Simulation summary

According to r²SCAN, Zn9AgIr2 in #123 has a ΔE_hull of 51 meV atom⁻¹, a cohesive energy (E_coh) of 2.70 eV/atom, a DOS at E_F of 0.27 per eV per atom, an unenhanced Sommerfeld coefficient γ of 7.6 mJ/(mol K²), a ρ of 10.69 g/cm^3 and a formation energy E_f calculated with spin–orbit coupling (SOC) of -0.162 eV/atom.

According to r²SCAN, CaScZn2 in P4/mmm has a ΔE_hull of 62 meV atom⁻¹, a cohesive energy (E_coh) of 2.53 eV/atom, a DOS at E_F of 0.48 per eV per atom, an unenhanced Sommerfeld coefficient γ of 4.56 mJ/(mol K²) and a ρ of 4.29 g/cm^3.